First-principles data

two-component LDA run on Cu3Ru4O12 [Im-3], vacancy: Cu finished: probability of finding the positron within 2 Å of the vacant copper site = 46 %